First-principles data

[r2SCAN meta-GGA] ordered Ga0.5Al0.5As (space group No. 115), shear strain of +5.4% between the [100] and [001] directions (remark: without LO-TO splitting): maximum zone-center phonon frequency (no LO-TO splitting) = 394 cm^-1
[MACE-MPA-0 (machine-learned potential)] SrMgBr2 (space group No. 166) (remark: without LO-TO splitting): maximum zone-center phonon frequency (no LO-TO splitting) = 162 cm^-1
[DFT (PBEsol)] LN-type ZnSnO3 (remark: without LO-TO splitting): maximum zone-center phonon frequency (no LO-TO splitting) = 669 cm^-1
[r2SCAN meta-GGA] KAlP4O12 (space group No. 12) (remark: without LO-TO splitting): maximum zone-center phonon frequency (no LO-TO splitting) = 1330 cm^-1
[r2SCAN meta-GGA] CdZn3Se4 (space group R3m) (remark: without LO-TO splitting): maximum zone-center phonon frequency (no LO-TO splitting) = 236 cm^-1
[PET-OMAD-S (machine-learned potential)] NbV2SiC4 (space group P3m1) (remark: without LO-TO splitting): maximum zone-center phonon frequency (no LO-TO splitting) = 749 cm^-1
[r2SCAN+rVV10] cristobalite-type BPO4 (space group No. 82) (remark: without LO-TO splitting): maximum zone-center phonon frequency (no LO-TO splitting) = 1121 cm^-1
[HSE06+D3(BJ)] Cu2SiO3 (space group No. 36), -1.6% isotropic strain within the (100) plane (remark: without LO-TO splitting): maximum zone-center phonon frequency (no LO-TO splitting) = 1155 cm^-1
[r2SCAN+rVV10] Ca4BiSbS (space group I4mm) (remark: has imaginary modes; without LO-TO splitting): maximum zone-center phonon frequency (no LO-TO splitting) = 429 cm^-1
[r2SCAN meta-GGA] La2Ga4O9 (space group Pbam) (remark: has imaginary modes; without LO-TO splitting): maximum zone-center phonon frequency (no LO-TO splitting) = 893 cm^-1
[DFT (PBEsol)] Heusler MnCo2Sb (space group No. 225) (remark: without LO-TO splitting): maximum zone-center phonon frequency (no LO-TO splitting) = 240 cm^-1
[r2SCAN+rVV10] CdSb2 (space group No. 98) (remark: without LO-TO splitting): maximum zone-center phonon frequency (no LO-TO splitting) = 180 cm^-1